compound & space group & system & theory & calculated Kane energy at the minimum direct band gap [eV] \\
\hline
CaLa2Te4 & I-42d & gap: HSE06, wavelength: 589, thickness: 500 & r2SCAN & 0.20 \\
cubic Mg$_{3}$NiO$_{4}$ & No. 221 & gap: G0W0, wavelength: 248, thickness: 500 & r2SCAN & 0.00 \\
triclinic Li$_{5}$Nb$_{5}$O$_{18}$W & No. 1 & gap: HSE06, wavelength: 546, thickness: 500 & r2SCAN & 0.14 \\
triclinic lithium yttrium double molybdate & No. 2 & - & r2SCAN & 0.02 \\